First-principles data

| formula | symmetry | system | functional | result |
|---|---|---|---|---|
| InAs₀.₄₈₉Sb₀.₅₁₁ | No. 216 | substitutionally disordered alloy | r2SCAN+rVV10 | ΔH_mix 16.8 meV atom⁻¹; interaction parameter of mixing Ω_mix 0.134 eV per shared site; density 5.66 g/cm³; V/V_Vegard − 1 -0.1 % |
| Sr₄MgZnAl₂In₄ | No. 1 | - | vdW-DF3-opt2 | ΔEf -0.40 eV per atom |